Calculated properties

r2SCAN meta-GGA run on CaBe2Ge2-type Ni2SmAs2 finished: B0 = 132 GPa